Within r²SCAN, NiUS3 (space group No. 62) is found to have a total magnetic moment of 2.0 μB per formula unit.
TiAs2Se2S3 (space group No. 5) was studied in vdW-DF-cx, where its total magnetic moment per formula unit equals 0.00 μB.
Within r²SCAN, Mn5B3O9F (space group No. 8) (remark: another spin order may be lower) is found to have a total spin moment per formula unit of 5.00 μB.
Hf3PtSb7 (space group Pnma) was studied in r²SCAN, where its magnetic moment equals 0.00 μB per formula unit.